DFT results

Calculations on tetragonal Ca2CoGa4Ge2 (space group I4/mmm, tetragonal) with r²SCAN+DMFT at 600 K with a fixed double counting, paramagnetic yield a DMFT spectral gap in the paramagnetic state of 0.0 eV, a ratio of the DMFT effective mass to the band mass of 1.05, a DMFT Sommerfeld coefficient per mole of formula units of 6.2 mJ/(mol K²), a largest instantaneous local magnetic moment along one axis from DMFT of 1.34 μ_B and a largest long-lived local moment along one axis in paramagnetic DMFT of 0.00 μ_B.
With r²SCAN+DMFT at 600 K with a fixed double counting, paramagnetic, we obtain for trigonal La3Ni26 (space group P-3m1, trigonal) (double counting: fixed, bands: r2scan, kelvin: 600) a DMFT spectral gap in the paramagnetic state of 0.0 eV, a largest long-lived local moment along one axis in paramagnetic DMFT of 0.25 μ_B and a largest instantaneous local magnetic moment along one axis from DMFT of 1.02 μ_B.